First-principles data

formula; space group; theory; calculated separation of the self-trapped hole level from the CBM (any SOC correction included in the gap) [eV]
RbHTe₂O₆F₂; P1; derived from HSE06, and from the study of self-trapping (r²SCAN+rVV10, with the carrier's self-interaction removed), with any spin-orbit correction; 1.53